Calculated properties

crystal & symmetry & method & ε2^inter(0.5 eV) & ε2^inter(0.75 eV) & ε2^inter(1 eV) & ε2^inter(1.25 eV) & ε2^inter(1.5 eV) & ε2^inter(2 eV) \\
\hline
ZrSc3O6 & P2_1/m & DFT-r2SCAN & 0.34 & 0.81 & 1.6 & 3.7 & 5.1 & 3.8 \\